[GGA-PBE] ZrCuRbS3 (Cmcm): unit cell volume = 556.6 Å³, number of atoms in the cell = 24
[GGA-PBEsol] BiYK2Se4 (P2/m): unit cell volume = 231.8 Å³, number of atoms in the cell = 8, volume per atom = 28.97 Å³
[DFT-LDA] β-GaS (P63/mmc): conventional cell volume (Z = 4) = 165.2 Å³
[r²SCAN] Be3ZnTeO7 (R3m): volume of the conventional unit cell (hexagonal axes) = 364.3 Å³, number of atoms in the cell = 36, volume per atom = 10.12 Å³
[r²SCAN] Ga3SbN2 (Cmc21): unit-cell volume = 375.1 Å³, number of formula units Z = 4
[BLYP] Li2YScS4 (P2/m): volume of the conventional unit cell (8 atoms) = 162.0 Å³
[r²SCAN] Hf8C4N3 (C2/m): unit cell volume = 386.1 Å³, number of atoms in the cell = 30, volume per atom = 12.87 Å³
[MACE-MPA-0 (machine-learned potential)] SnTiAs2Te2 (Imm2): volume of the unit cell = 300.9 Å³, number of atoms in the cell = 12, volume per atom = 25.08 Å³
[MACE-MPA-0 (machine-learned potential)] Al2RuTi3 (P4/mmm): unit cell volume (Z = 1) = 95.20 Å³
[CHGNet 0.3.0 (machine-learned potential)] Fe2BiTiO6 (R3): volume of the unit cell (hexagonal axes) = 364.1 Å³, number of formula units Z = 3
[HSE06+D3] Hf3SSe5 (Cm): unit cell volume (18 atoms) = 452.3 Å³
[r2SCAN+rVV10] IrKTe3 (P21/m): volume of the unit cell (Z = 2) = 307.3 Å³, volume per atom = 30.73 Å³
[GGA-PBEsol] Ga2InAs2Sb (Imm2): unit cell volume (Z = 2) = 315.3 Å³
[TPSS] TiSiC2 (P63mc): conventional cell volume (8 atoms) = 94.33 Å³
[r²SCAN] ordered Ge0.5Si0.5S2 (I-4): cell volume = 279.5 Å³, number of atoms in the cell = 12, volume per atom = 23.29 Å³
[GGA-PBEsol] Ag2Pd5Sb (I4/mmm): unit-cell volume = 250.6 Å³, number of formula units Z = 2, volume per atom = 15.66 Å³
[MS1] cotunnite-type CaF2: unit cell volume (Z = 4) = 153.1 Å³
[HSE03+SOC] In4V2Hf (I4/mmm): cell volume V (Z = 2) = 270.1 Å³, volume per atom = 19.29 Å³
[GGA-PBEsol] Zn2Ca3Ba (P4mm): unit cell volume = 187.9 Å³, number of formula units Z = 1
[HSE] GaIrTiMg (F-43m): unit cell volume (16 atoms) = 237.2 Å³
[PET-OMat-S (machine-learned potential)] InMn3N (Pm-3m): cell volume V = 61.73 Å³, number of atoms in the cell = 5
[GGA-PBEsol] InSc5N6 (Cmmm): cell volume V = 273.2 Å³, number of atoms in the cell = 24
[AM05] wolframite-type WMgO4: unit-cell volume (12 atoms) = 133.7 Å³
[r²SCAN] Mg2Rb2TeO6 (C2/m): cell volume = 324.7 Å³, number of formula units Z = 2, volume per atom = 14.76 Å³